Computed values

Mg₂Si (dimagnesium silicide) in Fm-3m, Liᵢ center
functional: the study of a defect (r2SCAN, against HSE06's band edges)
ΔEf of the interstitial (EF at mid-gap, μ of the pure element): -0.25 eV